Calculated properties

Task: estimate the r2SCAN+U result for IrNiTeO6 (space group P-31c, no. 163).
Answer: volume of the unit cell (Z = 2) 199.3 Å³

Task: estimate the r2SCAN+U result for CaPuB2O6 (space group R-3, no. 148).
Answer: volume of the unit cell (hexagonal axes, 30 atoms) 367.5 Å³ and volume per atom 12.25 Å³

Task: estimate the HSE06 result for Hf3CuN4 (space group Pm-3m, no. 221).
Answer: volume of the unit cell (8 atoms) 89.81 Å³

Q: What does PET-OMAD-S (machine-learned potential) give for RbKCs2Te6 (space group Cm, no. 8)?
A: The volume of the unit cell is 806.9 Å³, the number of formula units Z is 2 and the volume per atom is 40.34 Å³.

Q: What does PET-OMAD-S (machine-learned potential) give for chalcopyrite silver aluminum diselenide?
A: The volume of the unit cell is 385.2 Å³ and the number of formula units Z is 4.

Task: estimate the LDA result for SrCrO4 (space group P21/c).
Answer: volume of the unit cell 321.1 Å³ and number of formula units Z 4

Q: What does PET-OMat-S (machine-learned potential) give for AlBNP (space group P3m1)?
A: The volume of the unit cell (Z = 1) is 46.60 Å³ and the volume per atom is 11.65 Å³.

Task: estimate the SevenNet-0 (machine-learned potential) result for FeCo2Pd (space group P4mm).
Answer: volume of the unit cell (Z = 1) 49.36 Å³